First-principles data

Crystal	Space group	Theory	Result
FeNF3	R-3m, no. 166	r²SCAN+U	unit cell volume (hexagonal axes, Z = 12) 842.4 Å³; volume per atom 14.04 Å³
CdS (cadmium sulphide)	P63mc, no. 186	PBE	unit cell volume 416.4 Å³; number of atoms in the cell 16
Sc2Pt5Al	Pbam, no. 55	r2SCAN	unit cell volume 253.0 Å³; number of atoms in the cell 16; volume per atom 15.81 Å³
TiO2 (titanium dioxide)	P-3m1, no. 164	HSE06+D3(BJ)	unit cell volume 33.33 Å³; number of formula units Z 1
ErScZr2Ru4	P4mm, no. 99	r2SCAN	unit cell volume (16 atoms) 277.9 Å³
Ca2Au4Zn3Ga	P-4m2, no. 115	r2SCAN	unit cell volume (10 atoms) 201.6 Å³
AgGeP	R3m, no. 160	r²SCAN+rVV10	unit cell volume (hexagonal axes) 171.8 Å³; number of atoms in the cell 9
pyrite-type lead dioxide	-	PBEsol	unit cell volume 155.6 Å³; number of formula units Z 4; volume per atom 12.97 Å³
Li3MnFe2F12	Imm2, no. 44	r²SCAN+U	unit cell volume (Z = 4) 779.8 Å³
Ti4Si5Ge3	Cm, no. 8	r2SCAN	unit cell volume 357.4 Å³; number of formula units Z 2
Zn4GeSe5	I4	PET-OMAD-S (machine-learned potential)	unit cell volume (Z = 2) 400.9 Å³; volume per atom 20.05 Å³
Tutton salt Rb2Ni(SeO4)2·6H2O	-	r²SCAN+U	unit cell volume 711.1 Å³; number of formula units Z 2
Mg3Si2Te6	P-31c, no. 163	r2SCAN	unit cell volume (Z = 2) 645.0 Å³
InGaAl2P2Sb2	Cm, no. 8	r²SCAN+rVV10	unit cell volume 409.5 Å³; number of formula units Z 2
Ca3Y2Ni7	P-3m1	r2SCAN	unit cell volume (12 atoms) 201.8 Å³; volume per atom 16.82 Å³
SrZn2Ge2	I4/mmm, no. 139	r2SCAN	unit cell volume 202.6 Å³; number of atoms in the cell 10